DFT results

Calculations on orthorhombic PtS2 (Pbca) with r2SCAN+rVV10 yield a field gradient Vzz (S) of 17.9 ×10²¹ V/m², a field gradient's asymmetry (S) of 0.74, a quadrupole coupling size (S) of 30.0 MHz and a highest NQR line (S) of 16.3 MHz.

With r2SCAN+rVV10, we obtain for trigonal KNaTeBr6 (P312) a field gradient Vzz (K) of -0.20 ×10²¹ V/m², a field gradient's asymmetry (K) of 0.00, a quadrupole coupling size (K) of 0.294 MHz, a highest NQR line (K) of 0.147 MHz, a field gradient Vzz (Na) of 0.181 ×10²¹ V/m² and a field gradient's asymmetry (Na) of 0.00.

With r2SCAN+rVV10, we obtain for FrAuNpSe3 (Cmcm) a field gradient Vzz (Fr) of 15.9 ×10²¹ V/m² and a field gradient's asymmetry (Fr) of 0.50.

With r2SCAN+rVV10, we obtain for orthorhombic C4H9FNO3P (P212121) a field gradient Vzz (P) of 5.62 ×10²¹ V/m², a field gradient's asymmetry (P) of 0.51, a field gradient Vzz (N) of 2.68 ×10²¹ V/m², a field gradient's asymmetry (N) of 0.30, a quadrupole coupling size (N) of 1.32 MHz and a highest NQR line (N) of 1.09 MHz.